Computed values

| crystal | space group | theory | remark | result |
|---|---|---|---|---|
| WV₂ | Fmmm, no. 69 | DFT-HSE06 | - | volume of the unit cell (12 atoms) 166.8 Å³; volume per atom 13.90 Å³ |
| AlCoNiO₄ | P4₁22, no. 91 | r2SCAN+U | - | conventional cell volume 259.8 Å³; number of formula units Z 4 |
| YLi₂SbTe₄ | P2/m, no. 10 | DFT (LDA) | - | unit cell volume (Z = 1) 212.6 Å³ |
| SnZrSrBaO₆ | F4̄3m, no. 216 | MACE-MPA-0 (machine-learned potential) | - | volume of the conventional unit cell (Z = 4) 585.4 Å³ |
| BiSn₂Ni | P2₁/m, no. 11 | PET-OMat-S (machine-learned potential) | doubtful | volume of the conventional unit cell 185.1 Å³; number of atoms in the cell 8 |
| In₄HgSe₃ | Pmn2₁, no. 31 | r2SCAN+rVV10 | - | cell volume (16 atoms) 515.7 Å³ |
| ZrS₂ | P6₃mc, no. 186 | r2SCAN+D3(BJ) | - | conventional cell volume (Z = 2) 137.8 Å³ |
| Pb₃Se₂Te | P2/m, no. 10 | DFT-r2SCAN | - | cell volume V (12 atoms) 375.5 Å³; volume per atom 31.29 Å³ |